Computed values

compound  symmetry  system  theory  result
AmF7Ta  P21/m  -  r2SCAN meta-GGA  hull distance 0.0 meV per atom; cohesive energy of the solid 5.50 eV/atom; crystal density 7.81 g/cc; E_form (SOC) -3.658 eV/atom
IrPt5Rh4  P-1  -  r2SCAN meta-GGA  rhodium 4d density of states at the Fermi energy per eV per rhodium atom 1.75; iridium 5d density of states at the Fermi energy per eV per iridium atom 1.46; platinum 5d density of states at the Fermi energy per eV per platinum atom 1.18
AgCl8Ga2Tl  R-3  -  r2SCAN+rVV10  ΔE_f -1.3 eV/atom
Br6Cl2MnNa6  Fm-3m  -  r2SCAN+U+rVV10  EFG asymmetry parameter η at the Br site 0.00; abs(C_Q) for Br 51.9 MHz; highest NQR transition frequency for Br 26.0 MHz; zz component of the Cl electric-field-gradient tensor in its principal axis system 0.00 ×10²¹ V/m²
Ce4PaS10  I4/m  -  r2SCAN meta-GGA  avg. Bader charge (Ce) 1.98 e; avg. Bader charge (Pa) 2.38 e; avg. Bader charge (S) -1.03 e
LaNi2Ga  R-3m  -  r2SCAN meta-GGA  5d-projected electron count per La site in the occupied bands 2.2; centre of gravity of the occupied La 5d states with respect to the Fermi energy -2.47 eV; 4f-projected electron count per La site in the occupied bands 0.2; centre of gravity of the occupied La 4f states with respect to the Fermi energy -1.76 eV; 3d-projected electron count per Ni site in the occupied bands 8.9; centre of gravity of the occupied Ni 3d states with respect to the Fermi energy -1.97 eV
LiMo3O8Y  P3m1  -  r2SCAN+U and HSE06  static ε_r 19
N8Si5Sn  I-4  fixed GeSi5N8 cell  GW (G0W0 from r2SCAN)  theoretical E_gap 5.2 eV
I4/mmm KAgO(110) on P61 In2Se3(10-10)  -  -  r2SCAN+rVV10  ideal work of separation 0.482 J/m2; smallest cross-interface atomic separation 2.15 Å; interface dipole potential step ΔV -2.50 eV
CdI2-type cobalt bromide  -  2D slab, 4L  r2SCAN meta-GGA  surface electron affinity 5.1 eV
Sc2Se2Te  R3m  -  rVV10  bulk modulus B 36 GPa
C12H12Cl2N2Zn  P21/m  -  r2SCAN+rVV10 shifted to the HSE06 gap  n(589 nm) at 20° from the a axis 1.60; n (λ = 589 nm, E at 39° to c) 1.91; refractive index n_b at 589 nm 2.06
GeInSb  R3m  -  PET-OMat-S (machine-learned potential)  polycrystalline shear modulus in the Voigt-Reuss-Hill approximation 11.31 GPa; Hill-averaged Young's modulus 29.52 GPa; c11 46.53 GPa; c12 19.87 GPa; c13 16.16 GPa; c33 33.48 GPa
AsIn3Se3  Pmn21  -  HSE06 + spin-orbit coupling  intrinsic σ/τ along the a axis at 600 K 0.00036 ×10¹⁸ per Ω m s; intrinsic σ/τ along the a axis at 900 K 0.016 ×10¹⁸ per Ω m s; ratio of b-axis electrical conductivity to relaxation time at 600 K without doping 0.00023 ×10¹⁸ per Ω m s; ratio of b-axis electrical conductivity to relaxation time at 900 K without doping 0.010 ×10¹⁸ per Ω m s; intrinsic σ/τ along c at 600 K 0.00026 ×10¹⁸ per Ω m s; intrinsic σ/τ along c at 900 K 0.012 ×10¹⁸ per Ω m s
spinel CdS4Y2  Fd-3m  -  r2SCAN+rVV10  mean atoms-in-molecules (AIM) basin volume for Y 14.3 Å³; mean atoms-in-molecules (AIM) basin volume for Cd 21.1 Å³; mean atoms-in-molecules (AIM) basin volume for S 31.6 Å³
Ti2Si  P63/mmc  -  r2SCAN meta-GGA  ε_2^inter(0.5 eV) 83; ε_2^inter(0.75 eV) 57; ε_2^inter(1 eV) 44; ε_2^inter(1.25 eV) 34; ε_2^inter(1.5 eV) 28; ε_2^inter(2 eV) 21